Compound & Space group & Method & Result \\
\hline
tetragonal ZnBeSi$_2$N$_4$ & I$\bar{4}$ & r2SCAN & electron polaron coupling constant α 0.790; electron polaron binding energy E$_p$ 89 meV; e⁻ polaron eff. mass 0.51 mₑ; Fröhlich electron-phonon coupling parameter for holes 2.15; hole polaron binding energy 246 meV \\
monoclinic CuBSeS & Cc & r2SCAN & electron polaron coupling constant α 0.162; electron polaron binding energy E$_p$ 9.2 meV; e⁻ polaron eff. mass 0.45 mₑ; Fröhlich electron-phonon coupling parameter for holes 0.180; hole polaron binding energy 10 meV; hole effective mass including the polaron correction 0.45 mₑ \\
tetragonal Al$_2$Sn(BO$_3$)$_2$F$_2$ & I4$_1$/amd & r2SCAN & electron polaron coupling constant α 4.19; electron polaron binding energy E$_p$ 275 meV; e⁻ polaron eff. mass 3.6 mₑ; Fröhlich electron-phonon coupling parameter for holes 9.43; mean energy of the longitudinal polar phonons 62 meV \\
Mg2SbO2(AsO4) & Cmcm & r2SCAN & electron polaron coupling constant α 4.44; electron polaron binding energy E$_p$ 218 meV; Fröhlich electron-phonon coupling parameter for holes 7.74; mean energy of the longitudinal polar phonons 46 meV \\
rhombohedral ZnAl$_4$As$_4$Se & R3m & r2SCAN & electron polaron coupling constant α 0.324; electron polaron binding energy E$_p$ 13 meV; e⁻ polaron eff. mass 0.37 mₑ; Fröhlich electron-phonon coupling parameter for holes 0.484; hole polaron binding energy 20 meV \\
monoclinic KHgSbS$_3$ & C2/c & r2SCAN+rVV10 and r2SCAN & electron polaron coupling constant α 2.37; electron polaron binding energy E$_p$ 49 meV; e⁻ polaron eff. mass 1.1 mₑ; Fröhlich electron-phonon coupling parameter for holes 3.41; hole polaron binding energy 71 meV; mean energy of the longitudinal polar phonons 20 meV \\
tetragonal La$_2$GeMoO$_8$ & I$\bar{4}$ & r2SCAN & electron polaron coupling constant α 5.79; Fröhlich electron-phonon coupling parameter for holes 6.41; mean energy of the longitudinal polar phonons 56 meV \\
Na2Pd(SeO4)2 & P-1 & r2SCAN & electron polaron coupling constant α 7.75; mean energy of the longitudinal polar phonons 48 meV \\
Bi2WO4(TeO3)2 & C2/c & r2SCAN+rVV10 and r2SCAN & electron polaron coupling constant α 2.77; electron polaron binding energy E$_p$ 148 meV; e⁻ polaron eff. mass 2.1 mₑ; Fröhlich electron-phonon coupling parameter for holes 3.36; hole polaron binding energy 181 meV; hole effective mass including the polaron correction 3.8 mₑ \\